Calculations on orthorhombic Y-Rh-Pd compound Y6Rh5Pd (space group Cmmm, no. 65) with DFT-r2SCAN yield a resistivity–mean free path product along the worst axis of 19.0 ×10⁻¹⁶ Ω m².
With DFT-r2SCAN, we obtain for Y2Pt2Al (space group Immm) a resistivity–mean free path product along the worst axis of 35.3 ×10⁻¹⁶ Ω m².
With DFT-r2SCAN, we obtain for tetragonal lutetium indium oxide Lu5In3O (space group I4/mcm, no. 140) a resistivity–mean free path product along the worst axis of 75.2 ×10⁻¹⁶ Ω m².
Calculations on tetragonal ordered LaZn2In1.5Al0.5 (space group P-4m2, no. 115) with DFT-r2SCAN yield a resistivity–mean free path product along the worst axis of 23.4 ×10⁻¹⁶ Ω m².
Calculations on tetragonal cerium silver arsenide CeAgAs2 (space group P4/nmm, no. 129) with DFT-r2SCAN yield a resistivity–mean free path product along the worst axis of 263 ×10⁻¹⁶ Ω m².
Calculations on tetragonal rhodium zinc boride Rh18Zn11B8 (space group P4/mbm, no. 127) with DFT-r2SCAN yield a resistivity–mean free path product along the worst axis of 62.2 ×10⁻¹⁶ Ω m².
Calculations on InBi3 (space group C222) with r2SCAN+rVV10 yield a resistivity–mean free path product along the worst axis of 11.7 ×10⁻¹⁶ Ω m².
Calculations on rhombohedral palladium gold telluride Pd3Au3Te8 (space group R-3m, no. 166) with r2SCAN+rVV10 yield a resistivity–mean free path product along the worst axis of 24.1 ×10⁻¹⁶ Ω m².
Calculations on tetragonal Zr-Ag-In compound Zr4AgIn5 (space group P4/mmm, no. 123) with DFT-r2SCAN yield a resistivity–mean free path product along the worst axis of 25.4 ×10⁻¹⁶ Ω m².
Calculations on tetragonal Sc2FeRuRh4B2 (space group P4/mbm, no. 127) with DFT-r2SCAN yield a resistivity–mean free path product along the worst axis of 37.1 ×10⁻¹⁶ Ω m² and a transport spin polarization Pt of 50 %.
With DFT-r2SCAN, we obtain for orthorhombic Ca-Pt-Ag compound Ca6PtAg (space group Amm2, no. 38) a resistivity–mean free path product along the worst axis of 25.8 ×10⁻¹⁶ Ω m².
Calculations on trigonal La-Zn-Ga compound La3ZnGa2 (space group P-3m1, no. 164) with DFT-r2SCAN yield a resistivity–mean free path product along the worst axis of 26.0 ×10⁻¹⁶ Ω m².
Calculations on Ba2Pd3Bi5 (space group Ibam) with r2SCAN+rVV10 yield a resistivity–mean free path product along the worst axis of 55.0 ×10⁻¹⁶ Ω m².
Calculations on triclinic Zn-Ga-Al compound Zn2Ga4Al5 (space group P-1, no. 2) with DFT-r2SCAN yield a resistivity–mean free path product along the worst axis of 10.1 ×10⁻¹⁶ Ω m².
With DFT-r2SCAN, we obtain for orthorhombic yttrium rhodium boride Y2RhB6 (space group Pbam, no. 55) a resistivity–mean free path product along the worst axis of 28.8 ×10⁻¹⁶ Ω m².
With DFT-r2SCAN, we obtain for Sr2Zn5In (space group Cmcm) a resistivity–mean free path product along the worst axis of 35.9 ×10⁻¹⁶ Ω m².